Calculated properties

formula; symmetry; functional; remark; Pugh's ductility index (B/G); longitudinal sound velocity [km s⁻¹]; transverse acoustic velocity [km s⁻¹]; mean acoustic wave velocity [km s⁻¹]; Debye temperature (Θ_D) [K]; theoretical minimum κ_L [W/m·K]
HfIr2Cu; P4/mmm; r2SCAN; metallic, and in good metals electrons carry most of the heat; 2.28; 4.71; 2.48; 2.77; 336; 0.89